First-principles data

Ag3TeSe4 (C2/m) | r2SCAN meta-GGA | unit cell volume (16 atoms): 359.7 Å³
NaBiRu2O6 (P4/mmm) | MACE-MPA-0 (machine-learned potential) | unit cell volume: 123.7 Å³ | number of atoms in the cell: 10